First-principles data

InAl2N3 in Cmc2_1, #36 | DFT-HSE06 | κL along the highest-κL direction (HSE06, 300 K) 68.44 W/m-K